Q: What does GFN1-xTB (tight binding) give for SiC (Cm)?
A: The volume of the unit cell (16 atoms) is 191.2 Å³.

Q: What does HSE06+D3 give for AsI3 (R-3)?
A: The volume of the unit cell (hexagonal axes, Z = 6) is 855.8 Å³ and the volume per atom is 35.66 Å³.

Q: What does PET-MAD-S 1.6+D3(BJ) (machine-learned potential) give for monoclinic Cs2Tl3I5 (C2/m)?
A: The volume of the unit cell (Z = 2) is 960.2 Å³ and the volume per atom is 48.01 Å³.

Q: What does DFT-r2SCAN give for tetragonal V5Si2P (I4/mcm)?
A: The volume of the unit cell (32 atoms) is 408.0 Å³.

Q: What does Stillinger-Weber (force field) give for 2H-zinc monoselenide?
A: The volume of the unit cell (Z = 2) is 91.09 Å³ and the volume per atom is 22.77 Å³.

Task: estimate the DFT-r2SCAN result for triclinic Li7AlTa2O10 (P-1).
Answer: volume of the unit cell (Z = 1) 180.4 Å³ and volume per atom 9.020 Å³

Q: What does AM05 give for tetragonal TaIr (P4/mmm)?
A: The volume of the unit cell is 31.08 Å³ and the number of formula units Z is 1.

Q: What does SCAN give for orthorhombic CaPbTi2O6 (Pmm2)?
A: The volume of the unit cell is 127.9 Å³ and the number of atoms in the cell is 10.

Q: What does DFT-PBE give for B2 caesium iodide?
A: The volume of the unit cell is 95.14 Å³ and the number of atoms in the cell is 2.

Task: estimate the DFT-HSE06 result for tetragonal ordered Ba0.5Sr0.5MgSi0.75Ge0.25 (I4mm).
Answer: volume of the unit cell (24 atoms) 654.2 Å³

Task: estimate the PET-MAD-S 1.6 (machine-learned potential) result for CaRuRhAs2 (I-4m2).
Answer: volume of the unit cell (Z = 2) 185.2 Å³ and volume per atom 18.52 Å³

Q: What does DFT-PBEsol give for monoclinic K2Pb2S3 (C2/m)?
A: The volume of the unit cell (14 atoms) is 449.8 Å³ and the volume per atom is 32.13 Å³.

Q: What does HSEsol give for Ga3AlSb4 (Amm2)?
A: The volume of the unit cell is 451.7 Å³, the number of formula units Z is 2 and the volume per atom is 28.23 Å³.

Q: What does DFT-r2SCAN give for orthorhombic LiSi4C2N3 (C2221)?
A: The volume of the unit cell (Z = 4) is 388.0 Å³.

Q: What does LAK give for cotunnite (plumbous chloride)?
A: The volume of the unit cell (Z = 4) is 333.2 Å³.

Task: estimate the DFT-PBEsol result for tetragonal In2AlP2As (I-4m2).
Answer: volume of the unit cell (Z = 2) 292.8 Å³ and volume per atom 24.40 Å³

Q: What does DFT-r2SCAN give for hexagonal Tl2GeO3 (P63/m)?
A: The volume of the unit cell is 778.0 Å³ and the number of atoms in the cell is 36.

Task: estimate the PET-OMAD-S (machine-learned potential) result for β-TaNO (P21/c).
Answer: volume of the unit cell (Z = 4) 126.9 Å³ and volume per atom 10.58 Å³

Task: estimate the HSE06+D3 result for tetragonal RbInTe2 (I4/mcm).
Answer: volume of the unit cell (16 atoms) 539.4 Å³

Task: estimate the DFT-r2SCAN result for hexagonal lanthanum oxysulphide.
Answer: volume of the unit cell 99.35 Å³, number of formula units Z 1 and volume per atom 19.87 Å³

Q: What does PET-OMAD-S (machine-learned potential) give for tetragonal BeZn3Te4 (P-4m2)?
A: The volume of the unit cell (Z = 1) is 211.8 Å³.

Q: What does DFT (LDA) give for trigonal ordered In0.125Ga0.875Te0.375Se0.625 (P3m1)?
A: The volume of the unit cell is 422.8 Å³ and the number of atoms in the cell is 16.

Q: What does DFT-PBE give for KSrAl7Ge (P4mm)?
A: The volume of the unit cell (Z = 1) is 225.0 Å³.

Task: estimate the DFT-r2SCAN result for orthorhombic SrFe2OSe2 (Pmmn).
Answer: volume of the unit cell 248.8 Å³ and number of atoms in the cell 12

Q: What does r2SCAN+rVV10 give for trigonal bismuth(III) chloride (P-3)?
A: The volume of the unit cell is 211.8 Å³, the number of formula units Z is 2 and the volume per atom is 26.47 Å³.

Task: estimate the DFT-PBEsol result for orthorhombic molybdenum(IV) telluride (Pnnm).
Answer: volume of the unit cell (Z = 2) 138.6 Å³

Q: What does DFT (LDA) give for tetragonal SrCu2Si2 (I4/mmm)?
A: The volume of the unit cell is 164.3 Å³, the number of formula units Z is 2 and the volume per atom is 16.43 Å³.

Task: estimate the DFT-r2SCAN result for monoclinic Pd3Sn4 (C2/m).
Answer: volume of the unit cell (14 atoms) 288.3 Å³

Task: estimate the MACE-MPA-0 (machine-learned potential) result for tetragonal CrCo (P4/mmm).
Answer: volume of the unit cell 21.78 Å³, number of atoms in the cell 2 and volume per atom 10.89 Å³

Task: estimate the B3LYP result for tetragonal ordered Ba0.5Sr0.5TiO3 (P4/mmm).
Answer: volume of the unit cell 125.5 Å³, number of atoms in the cell 10 and volume per atom 12.55 Å³

Q: What does PET-MAD-S 1.6+D3(BJ) (machine-learned potential) give for InB3N4 (Imm2)?
A: The volume of the unit cell (16 atoms) is 185.8 Å³.

Q: What does DFT-r2SCAN give for cubic Cu3Ga5Sb2S6 (I-43m)?
A: The volume of the unit cell is 1346 Å³, the number of atoms in the cell is 64 and the volume per atom is 21.03 Å³.